DFT-r2SCAN run on SnAu₄Sb (P1) finished: electron occupation of the 5d subshell per gold atom = 9.7, centre of gravity of the occupied Au 5d states with respect to the Fermi energy = -4.64 eV, electron occupation of the 5s subshell per tin atom = 1.7, centre of gravity of the occupied Sn 5s states with respect to the Fermi energy = -7.29 eV, electron occupation of the 5p subshell per tin atom = 2.7, centre of gravity of the occupied Sn 5p states with respect to the Fermi energy = -3.66 eV
DFT-r2SCAN run on Au₆Pd₅Zr (Immm) finished: calculated band gap with SOC = 0.00 eV